First-principles data

r²SCAN gives NaLiSnO3 (space group C2) (remark: doubtful: the cell and its end members may not have kept one structure) a Na$_{2}$SnO$_{3}$–Li$_{2}$SnO$_{3}$ mixing energy (C2/c endmembers as reference) of 42.22 meV atom⁻¹.